formula & symmetry & theory & result \\
\hline
BiCrWO$_6$ & P4$_2$nm, No. 102 & r2SCAN+U & field gradient Vzz (Bi) -13.0 ×10²¹ V/m²; field gradient's asymmetry (Bi) 0.76; quadrupole coupling size (Bi) 132 MHz; highest NQR line (Bi) 21.0 MHz; field gradient Vzz (Cr) -1.65 ×10²¹ V/m²; field gradient's asymmetry (Cr) 0.46 \\
HfZrSn4 & Amm2 & DFT-r2SCAN & field gradient Vzz (Hf) -2.56 ×10²¹ V/m²; field gradient's asymmetry (Hf) 0.27; quadrupole coupling size (Hf) 208 MHz; highest NQR line (Hf) 44.3 MHz; field gradient Vzz (Zr) -0.39 ×10²¹ V/m²; field gradient's asymmetry (Zr) 0.90 \\
YAgOTe & P4/nmm, No. 129 & DFT-r2SCAN & field gradient Vzz (Ag) -1.40 ×10²¹ V/m²; field gradient's asymmetry (Ag) 0.00; field gradient Vzz (Y) 9.46 ×10²¹ V/m²; field gradient's asymmetry (Y) 0.00; field gradient Vzz (O) 0.055 ×10²¹ V/m²; field gradient's asymmetry (O) 0.00 \\
CsNpSeS & P$\bar{3}$m1, No. 164 & r2SCAN+rVV10 & field gradient Vzz (Cs) -14.7 ×10²¹ V/m²; field gradient's asymmetry (Cs) 0.00; quadrupole coupling size (Cs) 1.22 MHz; highest NQR line (Cs) 0.261 MHz; field gradient Vzz (Se) 2.13 ×10²¹ V/m²; field gradient's asymmetry (Se) 0.00 \\
LaPdAl$_4$ & Cmcm, No. 63 & DFT-r2SCAN & field gradient Vzz (La) 7.93 ×10²¹ V/m²; field gradient's asymmetry (La) 0.60; quadrupole coupling size (La) 39.5 MHz; highest NQR line (La) 8.15 MHz; field gradient Vzz (Pd) 1.99 ×10²¹ V/m²; field gradient's asymmetry (Pd) 0.87 \\
NiIrPt$_2$ & Cmmm, No. 65 & DFT-r2SCAN & field gradient Vzz (Ni) -5.94 ×10²¹ V/m²; field gradient's asymmetry (Ni) 0.49; quadrupole coupling size (Ni) 23.3 MHz; highest NQR line (Ni) 12.1 MHz \\
C$_{15}$H$_{16}$INORu & P$\bar{1}$, No. 2 & r2SCAN+rVV10 & field gradient Vzz (N) -4.59 ×10²¹ V/m²; field gradient's asymmetry (N) 0.10; quadrupole coupling size (N) 2.27 MHz; highest NQR line (N) 1.76 MHz; field gradient Vzz (Ru) 12.4 ×10²¹ V/m²; field gradient's asymmetry (Ru) 0.55 \\
C$_{16}$H$_{32}$CoN$_6$O$_{14}$ & P$\bar{1}$, No. 2 & r2SCAN+rVV10 & field gradient Vzz (Co) -16.4 ×10²¹ V/m²; field gradient's asymmetry (Co) 0.48; quadrupole coupling size (Co) 167 MHz; highest NQR line (Co) 34.8 MHz \\
BaLaBiO$_4$ & Imma, No. 74 & DFT-r2SCAN & field gradient Vzz (Ba) -1.38 ×10²¹ V/m²; field gradient's asymmetry (Ba) 0.63; quadrupole coupling size (Ba) 7.88 MHz; highest NQR line (Ba) 4.19 MHz; field gradient Vzz (La) -22.3 ×10²¹ V/m²; field gradient's asymmetry (La) 0.09 \\
InCrSe$_2$ & R3m, No. 160 & DFT-r2SCAN & field gradient Vzz (In) -2.98 ×10²¹ V/m²; field gradient's asymmetry (In) 0.00; quadrupole coupling size (In) 55.6 MHz; highest NQR line (In) 9.27 MHz; field gradient Vzz (Cr) 0.96 ×10²¹ V/m²; field gradient's asymmetry (Cr) 0.00 \\
Ba10NiTi8NbO30 & I4/mmm & r2SCAN+U & field gradient Vzz (Ni) -0.61 ×10²¹ V/m²; field gradient's asymmetry (Ni) 0.02; quadrupole coupling size (Ni) 2.39 MHz; highest NQR line (Ni) 1.20 MHz; field gradient Vzz (Nb) -2.09 ×10²¹ V/m²; field gradient's asymmetry (Nb) 0.00 \\
CsErZnTe$_3$ & Cmcm, No. 63 & r2SCAN+rVV10 & field gradient Vzz (Cs) 3.95 ×10²¹ V/m²; field gradient's asymmetry (Cs) 0.35; quadrupole coupling size (Cs) 0.328 MHz; highest NQR line (Cs) 0.069 MHz; field gradient Vzz (Zn) -2.62 ×10²¹ V/m²; field gradient's asymmetry (Zn) 0.57 \\